We ran r²SCAN on a Rh/CdTe(001) Schottky junction and found that its interfacial energy γ is 0.75 J/m^2.
When ordered BaSe$_{0.25}$Te$_{0.75}$ (space group No. 65) is calculated with GGA-PBEsol, the min. optical phonon freq. at Γ (imag. as negative) is 42.68 1/cm, the mean electronic dielectric constant ε$_∞$ is 6.108 and the n$_{avg}$ (long-wavelength limit, mean over directions) is 2.471.